Calculations on γ-TeO2 [P2_12_12_1] (+1% [001] uniaxial strain) with SG4 yield a mh* (harmonic average over directions) of 3.462 m₀, a median ħω of optical transitions of 5.989 eV, an E_strained − E_unstrained of 0.065 meV atom⁻¹ and an applied uniaxial stress (σ > 0 for tension) of 0.359 GPa.
Calculations on PS3F [Pc] (+1.2% biaxial strain in the (100) plane) with rev-vdW-DF2 yield a mh* (harmonic average over directions) of 1.139 m₀, an E_strained − E_unstrained of 0.421 meV atom⁻¹ and an average of the two in-plane principal stresses (tension taken as positive) of 0.256 GPa.